[r2SCAN+rVV10] K2OsI2Cl4 [C2/m]: magnetization M = 0.00 Bohr magnetons per atom
[PBEsol+SOC] Mn3AuN [P-4m2]: magnetization M = 0.00 Bohr magnetons per atom
[r2SCAN+rVV10] cesium yttrium uranium selenide Cs3Y2USe6 [No. 12]: magnetization M = 0.00 Bohr magnetons per atom
[r²SCAN] Fe-Pt-Cu compound Fe2Pt3Cu2 [No. 65]: magnetization M = 1.04 Bohr magnetons per atom
[r2SCAN+rVV10] C2N2S2Sr [No. 15]: magnetization M = 0.00 Bohr magnetons per atom
[GGA-PBEsol] Mn-Cu-Sn compound MnCu14Sn [No. 123]: magnetization M = 0.26 Bohr magnetons per atom
[r²SCAN] B2O6SnV [No. 148], -0.8% uniaxial strain along [0001]: magnetization M = 0.10 Bohr magnetons per atom
[r2SCANh] B8Nb7O32Pa [No. 121]: magnetization M = 0.00 Bohr magnetons per atom
[r²SCAN] lithium barium technetium oxide LiBa3TcO6 [No. 15]: magnetization M = 0.18 Bohr magnetons per atom
[r2SCAN+rVV10] C10H18CuN2O8 [No. 14]: magnetization M = 0.00 Bohr magnetons per atom
[r²SCAN] Sc-W-Fe compound Sc2WFe3 [No. 194]: magnetization M = 0.00 Bohr magnetons per atom
[r²SCAN] Y2AuB2 [Cmmm]: magnetization M = 0.05 Bohr magnetons per atom
[r²SCAN] BiNSbSc4 [No. 63]: magnetization M = 0.22 Bohr magnetons per atom
[r2SCAN+rVV10] CoC5H5O4NS·3H2O [No. 4] (remark: the magnetic order is undecided): magnetization M = 0.12 Bohr magnetons per atom
[HSE] FeCoPtNi [I-4m2], (100) surface, 3.7 Å film (remark: doubtful: the cells may be in different spin or electronic states, so their differences needn't come from the stated change): magnetization M = 1.77 Bohr magnetons per atom
[r2SCAN+U] CeCs2F6Na elpasolite: magnetization M = 0.10 Bohr magnetons per atom